Computed values

BaSr<sub>2</sub>Cu in R-3m, (11-20) surface plane, 10.9 Å thick film; MS1; electronic density of states near the Fermi level (within about 0.2 eV) 1.313 states/eV per atom
ZnInGa in P4/nmm; hybrid DFT (HSE06); electronic density of states near the Fermi level (within about 0.2 eV) 0.368 states/eV per atom
β-V<sub>2</sub>H in C2/m; hybrid DFT (HSE06); electronic density of states near the Fermi level (within about 0.2 eV) 0.466 states/eV per atom; average band velocity magnitude at E<sub>F</sub> 4.971 10⁵ m/s
URhAl in P-62m, [0001] axis strained uniaxially by +0.75%; DFT (r2SCAN); electronic density of states near the Fermi level (within about 0.2 eV) 0.927 states/eV per atom; near-E<sub>F</sub> spin polarization 42.14 %; largest local magnetic moment (spin contribution) 2.164 μ_B; vs measured: unstrained URhAl (ZrNiAl type, P-62m): ordered moment = 0.94 μB (for U, polarized neutron diffraction)